strontium rhodium carbide (Sr2RhC2) (P-3m1) was studied in r²SCAN, where its intraband plasma frequency equals 2.90 eV, its r.m.s. Fermi speed equals 3.40 ×10⁵ m/s, its product of resistivity and mean free path equals 24.0 ×10⁻¹⁶ Ω m², its lowest Drude plasma frequency equals 1.88 eV, its plasma frequency along the direction where it is highest equals 4.26 eV and its resistivity scaling figure of merit ρλ for the best axis equals 13.3 ×10⁻¹⁶ Ω m².
calcium magnesium selenide (CaMgSe2) (R-3m) was studied in HSE (remark: doubtful: it includes the strain energy of another functional's geometry), where its formation enthalpy equals -1.79 eV/atom.
Within HSE, strontium orthogermanate (P21/m) (at 4 GPa) is found to have a calculated E_gap of 5.66 eV.
F at the O position in CaB5O8(OH)·H2O (P21/c) (site 4e at 0.21 0.07 0.07) was studied in r²SCAN+rVV10 with HSE06 band edges, where its (+/−) level relative to the valence band maximum equals 3.81 eV and its (+/−) level's depth below the conduction band minimum equals 3.52 eV.
Ca2H3Br (P-3m1) was studied in r²SCAN, where its magnetic moment equals 0.00 μB/atom.
intermetallic La2RhGa10 (I4/mmm) was studied in r²SCAN, where its ⟨V_Bader⟩(La) equals 23.1 Å^3, its ⟨V_Bader⟩(Rh) equals 20.1 Å^3 and its ⟨V_Bader⟩(Ga) equals 18.6 Å^3.
Within r²SCAN, Sc2Rh5GeB2 (P4/mbm) (remark: metallic, and in good metals electrons carry most of the heat) is found to have a Pugh's ductility index (B/G) of 2.06, a speed of sound (longitudinal) of 6.35 km/s, a shear-wave speed cs of 3.45 km/s, a mean sound velocity vm of 3.85 km/s, a Debye temperature θD of 485 K and a minimum lattice thermal conductivity of 1.3 W m⁻¹ K⁻¹.
Within r²SCAN, potassium copper plutonium oxide (K4CuPu3O12) (Im-3m) is found to have a Fermi-level density of states g(EF) in the presence of SOC of 0.21 per eV per atom.
titanium technetium cobalt germanide (TiTcCoGe) (F-43m) was studied in r²SCAN, where its volume equals 13.1 Å³ per atom.
potassium calcium cadmium fluoride (K3CaCd2F9) (P-3m1) was studied in r²SCAN, where its average K Bader charge equals 0.91 e, its average Ca Bader charge equals 1.65 e, its average Cd Bader charge equals 1.49 e and its average F Bader charge equals -0.82 e.
Pr4InGe3 (Pmm2) was studied in r²SCAN (remark: 4f moments left out; the magnetic order is undecided), where its max. atomic moment equals 0.13 Bohr magnetons, its magnetization equals 0.01 T and its absolute value of the spin polarization at EF equals 12 %.
hafnium tungstate (P-3m1) was studied in r²SCAN+rVV10 and r²SCAN, where its centre of the most intense infrared absorption band equals 788 cm-1, its absolute infrared intensity of the most intense band equals 8266 km/mol, its sum of IR intensities equals 12048 km/mol and its largest ωLO among the polar modes equals 1024 cm-1.